First-principles data

r2SCAN meta-GGA gives Y4ZrAl5 [P4/mmm] a hull distance of 72 meV/atom, an E_coh of 4.43 eV/atom, an electronic DOS g(EF) of 0.37 per eV per atom, an unrenormalised electronic heat capacity coefficient of 8.7 mJ/(mol K²) and a mass density of 4.28 g/cm^3. r2SCAN meta-GGA gives melt-quenched amorphous FeMoB (atomic ratio Fe:Mo:B = 70:12:18) (remark: a learned potential made the glass) a phonon contribution to the entropy at 300 K of 3.04 k_B per atom and a zero point energy EZP of 47.4 meV/atom.